Within r2SCAN, the (001) Bi2 Cl1 O4 Tm1 surface (space group P4/mmm) (terminated by half a plane of Cl over Bi, from the bulk band edges) (remark: 4f levels left out) is found to have a surface ionization potential (IP) of 6.91 eV.
the (110) barium calcium tungsten oxide surface (space group I4/m) (terminated by half a plane of Ba over O, from the bulk band edges) was studied in r2SCAN, where its surface ionization potential (IP) equals 4.25 eV.
the (121) ytterbium dichloride surface (space group Pbca) was studied in r2SCAN, where its surface ionization potential (IP) equals 2.94 eV.
the (010) Ca2 Hf1 Mn1 O6 surface (space group P2<sub>1</sub>/c) (terminated by O over O and Ca, from the bulk band edges) was studied in r²SCAN+U, where its surface ionization potential (IP) equals 6.93 eV.
Within HSE06, the (111) La3 O6 Y1 surface (space group Ia-3) (terminated by 3 O over 3 O and 3 O, from the bulk band edges) is found to have a surface ionization potential (IP) of 5.94 eV.
Within HSE06, the (110) As4 Ca3 In2 surface (space group Pnnm) (terminated by As over In, Ca and As, from the bulk band edges) is found to have a surface ionization potential (IP) of 4.57 eV.
Within r2SCAN, the (100) surface of BeIn2S4 (space group I-4) is found to have a surface ionization potential (IP) of 6.51 eV.
The (110) surface of Ge3Sb4O12 (space group I-43d) (ending in O over half a plane of Sb, O and Ge, from the bulk band edges) was studied in HSE06, where its surface ionization potential (IP) equals 7.20 eV.